HfNb₃C₄ [Cmmm] was studied in DFT-r2SCAN, where its electronic density of states N(E_F) with SO coupling equals 0.35 per eV per atom and its binding energy per atom relative to free atoms (SOC included) equals 7.70 eV/atom.
Within DFT-r2SCAN, HfTiC [C2/m] is found to have an electronic density of states N(E_F) with SO coupling of 0.56 per eV per atom and a binding energy per atom relative to free atoms (SOC included) of 6.79 eV/atom.
NiPt₃Cu₁₂ [P4/mmm] was studied in DFT-r2SCAN, where its electronic density of states N(E_F) with SO coupling equals 0.47 per eV per atom and its binding energy per atom relative to free atoms (SOC included) equals 4.27 eV/atom.
Pd₂SbTe₃ [P3̄m1] was studied in DFT-r2SCAN, where its electronic density of states N(E_F) with SO coupling equals 0.46 per eV per atom.